First-principles data

- CaMg9Ni3 (C2/m): r²SCAN width of the hyperbolic region 0.00 eV, mean interband ε″ (800–2500 nm) 41
- AgIn3Bi (P21/m): r2SCAN+rVV10 width of the hyperbolic region 0.00 eV, mean interband ε″ (800–2500 nm) 77
- Ag2Mg3Sr4 (C2/m): r²SCAN width of the hyperbolic region 0.00 eV, mean interband ε″ (800–2500 nm) 36
- MoVW6 (P4/mmm): r²SCAN width of the hyperbolic region 0.00 eV, mean interband ε″ (800–2500 nm) 28
- Au4Ba5Mg4 (I4/m): r²SCAN width of the hyperbolic region 0.00 eV, mean interband ε″ (800–2500 nm) 38
- CuY2Zn2 (Immm): r²SCAN width of the hyperbolic region 0.00 eV, mean interband ε″ (800–2500 nm) 41
- bismuth (Bi) (I4/mmm): r2SCAN+rVV10 width of the hyperbolic region 0.00 eV, mean interband ε″ (800–2500 nm) 22
- Ga2ScSr (P4/mmm): r²SCAN width of the hyperbolic region 0.00 eV, mean interband ε″ (800–2500 nm) 19
- Ag2Mg2Zr3 (Cmmm): r²SCAN width of the hyperbolic region 0.00 eV, mean interband ε″ (800–2500 nm) 50
- Ni3Y4Zn (Pmm2): r²SCAN width of the hyperbolic region 0.00 eV, mean interband ε″ (800–2500 nm) 41
- Ba2Bi3GePd4 (P-4m2): r2SCAN+rVV10 width of the hyperbolic region 0.00 eV, mean interband ε″ (800–2500 nm) 30
- Ti5TaSn2 (P-4m2): r²SCAN width of the hyperbolic region 0.00 eV, mean interband ε″ (800–2500 nm) 39